Crystal & Symmetry & Theory & Result \\
\hline
Al$_{2}$Ni$_{9}$W & P4/mmm & r²SCAN & conventional cell volume (Z = 1) 133.9 Å³ \\
CoMo$_{2}$Nb$_{2}$Ti & I4/mmm & SevenNet-0 (machine-learned potential) & conventional cell volume 378.4 Å³; number of atoms in the cell 24; volume per atom 15.76 Å³ \\
InGaPAs & P3m1 & GFN1-xTB (tight binding) & conventional cell volume (4 atoms) 97.56 Å³ \\
Co$_{8}$PrAs$_{5}$ & Pmmn & GGA-PBE & conventional cell volume 390.3 Å³; number of atoms in the cell 28 \\